r2SCAN+rVV10 predicts that Li2SnF6 (space group P-31m) has a theoretical band gap of 6.33 eV.